{"compound": "Cs4CeY3Se8", "space_group": "R-3m", "method": "r²SCAN+rVV10", "effective mass of electrons [m₀]": 0.55}
{"compound": "Ac2 Rb1 S6 U1", "space_group": "R3, no. 146", "method": "r²SCAN+rVV10", "effective mass of electrons [m₀]": 11.00}
{"compound": "As1 Bi1 Cu1 O5", "space_group": "P-1, no. 2", "method": "r2SCAN", "effective mass of electrons [m₀]": 8.10}
{"compound": "Y2In3PuTe6", "space_group": "C2/m", "method": "r²SCAN+rVV10", "effective mass of electrons [m₀]": 11.00}
{"compound": "Br8 Ga2 V1", "space_group": "C2/m, no. 12", "method": "r²SCAN+U+rVV10", "effective mass of electrons [m₀]": 0.55}
{"compound": "C1 N2 Na2", "space_group": "C2/m, no. 12", "system": "biaxial ε_∥ = +1%, (001) plane", "method": "TASK", "effective mass of electrons [m₀]": 0.67}
{"compound": "C2H9N4O4P", "space_group": "Cc", "method": "r²SCAN+D4", "remark": "doubtful", "effective mass of electrons [m₀]": 3.36}
{"compound": "Cl3 F3 Ra1 Sn1", "space_group": "P1, no. 1", "method": "r²SCAN+SOC", "effective mass of electrons [m₀]": 0.61}
{"compound": "TlYMnSe3", "space_group": "Cmcm", "method": "r²SCAN+rVV10", "effective mass of electrons [m₀]": 2.50}
{"compound": "C10H12N4O5Te", "space_group": "P1, no. 1", "method": "r²SCAN+D3(BJ)", "remark": "doubtful", "effective mass of electrons [m₀]": 3.52}
{"compound": "Cs3 Np3 Se8 Zr1", "space_group": "R-3m, no. 166", "method": "r²SCAN+rVV10", "effective mass of electrons [m₀]": 0.49}
{"compound": "C14H14S2", "space_group": "P21, no. 4", "method": "r²SCAN+rVV10", "effective mass of electrons [m₀]": 11.00}